Calculated properties

compound & space group & theory & unit cell volume (Z = 4) [Å³] & volume per atom [Å³] \\
\hline
RhP & Cmcm & mBEEF & 121.0 & 15.12 \\